Calculated properties

| Crystal | Symmetry | Theory | Result |
|---|---|---|---|
| orthorhombic Ca1 Cl3 Tl1 | Cmcm, no. 63 | r2SCAN+U, scaled to measurement | Mn²⁺ emission energy (r2SCAN+U) 2.08 eV |
| Pm-3m LuPd(100) on I-4 Cu2ZnSnS4(001) | - | r2SCAN+rVV10 | smallest cross-interface atomic separation 2.62 Å; interface dipole potential -0.86 eV |